Simulation summary

NaBiS2 (space group I41/amd) by r2SCAN+rVV10 -> cell volume 367.2 Å³, number of atoms in the cell 16
zinc blende boron phosphide (space group F-43m) by rev-vdW-DF2 -> cell volume V 93.50 Å³, number of atoms in the cell 8
cubic barium chloride (space group Fm-3m) by r2SCAN+rVV10 -> cell volume 387.6 Å³, number of formula units Z 4
monoclinic Hf1 Si4 Ti1 (space group Pm) by DFT (PBEsol) -> cell volume 89.57 Å³, number of formula units Z 1
tetragonal Ge1 Ti1 (space group P4/mmm) by SG4 -> unit-cell volume 30.66 Å³, number of atoms in the cell 2
LBO (LiB3O5) (space group Pna21) by DFT (r2SCAN) -> cell volume 319.3 Å³, number of formula units Z 4, volume per atom 8.870 Å³
Zr2PtAl (space group Amm2) by DFT (r2SCAN) -> unit-cell volume 155.4 Å³, number of atoms in the cell 8
orthorhombic Mo1 Si4 W1 (space group Cmme) by TPSS -> volume of the conventional unit cell (24 atoms) 320.6 Å³
monoclinic P1 Sb1 Se3 (space group Cc) by r2SCAN+rVV10 -> unit cell volume (Z = 4) 539.2 Å³
tetragonal lead hafnate (space group P4mm) by DFT (PBE) -> volume of the unit cell (Z = 1) 73.20 Å³
triclinic Cr4 Nb1 Ni3 O12 (space group P1) by r2SCAN+U -> volume of the unit cell (Z = 1) 200.2 Å³, volume per atom 10.01 Å³
tetragonal tin diselenide (space group P-4m2) by SCAN+rVV10 -> volume of the conventional unit cell (Z = 1) 89.95 Å³
tetragonal Al1 Si3 Y4 (space group I4/mcm) by DFT (r2SCAN) -> unit cell volume 715.2 Å³, number of atoms in the cell 32
Lu3B5O12 (space group Pmna) by DFT (r2SCAN) -> unit cell volume (Z = 4) 723.2 Å³, volume per atom 9.040 Å³
tetragonal Al4 As1 P3 (space group P-4m2) by hybrid DFT (HSE06) -> volume of the conventional unit cell (8 atoms) 168.3 Å³
orthorhombic Mg3 Zn11 (space group Immm) by DFT (r2SCAN) -> unit cell volume (Z = 2) 443.8 Å³, volume per atom 15.85 Å³